Computed values

Formula, Space group, System, Theory, "E_f(q = +1, EF = E_VBM) [eV]", "E_f(q = 0, EF = E_VBM) [eV]"
AlN, F-43m, "O on N's site, in the growth that favours it most", r²SCAN with HSE06 band edges, -2.99, 1.48